Simulation summary

CaIr2O4 (Fd-3m) | r2SCAN | unit cell volume (Z = 8) 723.5 Å³
Rh$_{5}$Zn$_{4}$Al (P4/mmm, no. 123) | r2SCAN+SOC | unit cell volume 132.7 Å³ | number of atoms in the cell 10
LaZrSi3 (P63/mmc) | r2SCAN | unit cell volume (Z = 2) 212.2 Å³
Y$_{3}$Pt$_{2}$Ga (P4/mmm, no. 123) | r2SCAN+D3(BJ) | unit cell volume 128.5 Å³ | number of formula units Z 1